## orthorhombic TlPb₂Nb₃O₁₀ (Pmc2₁, no. 26)
r2SCAN meta-GGA results
splitting between the top two valence bands at the VBM: 0.00 eV
minimum CB to CB+1 separation ΔE_min around the CBM: 0.01 eV
minimum energy spacing between the highest and second-highest valence bands near the band edge: 0.00 eV
energy separation between the CBM and the opposite-spin conduction band edge: 0.00 eV
energy separation between the VBM and the opposite-spin valence band edge: 0.00 eV

## orthorhombic Mn₃SeS₂ (Imm2, no. 44)
r2SCAN+rVV10 results
splitting between the top two valence bands at the VBM: 0.15 eV
minimum CB to CB+1 separation ΔE_min around the CBM: 0.00 eV
minimum energy spacing between the highest and second-highest valence bands near the band edge: 0.08 eV

## trigonal In₄Te₄SeS (P3m1, no. 156)
r2SCAN+rVV10 results
splitting between the top two valence bands at the VBM: 0.00 eV
minimum CB to CB+1 separation ΔE_min around the CBM: 0.02 eV
minimum energy spacing between the highest and second-highest valence bands near the band edge: 0.00 eV
energy separation between the CBM and the opposite-spin conduction band edge: 0.00 eV
energy separation between the VBM and the opposite-spin valence band edge: 0.00 eV

## tetragonal Sr₂MgO₂Cl₂ (I4/mmm, no. 139)
r2SCAN+rVV10 results
splitting between the top two valence bands at the VBM: 0.50 eV
minimum CB to CB+1 separation ΔE_min around the CBM: 0.67 eV
minimum energy spacing between the highest and second-highest valence bands near the band edge: 0.49 eV
energy separation between the CBM and the opposite-spin conduction band edge: 0.00 eV
energy separation between the VBM and the opposite-spin valence band edge: 0.00 eV
average effective mass of the heavier carrier: 1.81 m_0

## tetragonal ordered Mg₀.₆Zn₀.₄O (I4/mmm, no. 139)
r2SCAN meta-GGA results
splitting between the top two valence bands at the VBM: 0.00 eV
minimum CB to CB+1 separation ΔE_min around the CBM: 2.02 eV
minimum energy spacing between the highest and second-highest valence bands near the band edge: 0.00 eV

## PbInF7 (P21/c)
r2SCAN+rVV10 results
splitting between the top two valence bands at the VBM: 0.03 eV
minimum CB to CB+1 separation ΔE_min around the CBM: 0.49 eV
minimum energy spacing between the highest and second-highest valence bands near the band edge: 0.00 eV
energy separation between the CBM and the opposite-spin conduction band edge: 0.00 eV
energy separation between the VBM and the opposite-spin valence band edge: 0.00 eV

## monoclinic BaSnV₂O₈ (C2/m, no. 12)
r2SCAN meta-GGA results
splitting between the top two valence bands at the VBM: 0.23 eV
minimum CB to CB+1 separation ΔE_min around the CBM: 0.38 eV
minimum energy spacing between the highest and second-highest valence bands near the band edge: 0.09 eV

## monoclinic In₃Si₂H₂S₃ (P2₁/m, no. 11)
r2SCAN+rVV10 results
splitting between the top two valence bands at the VBM: 0.00 eV
minimum CB to CB+1 separation ΔE_min around the CBM: 0.11 eV
minimum energy spacing between the highest and second-highest valence bands near the band edge: 0.00 eV
energy separation between the CBM and the opposite-spin conduction band edge: 0.00 eV
energy separation between the VBM and the opposite-spin valence band edge: 0.00 eV
average in-plane hole effective mass: 0.25 m_0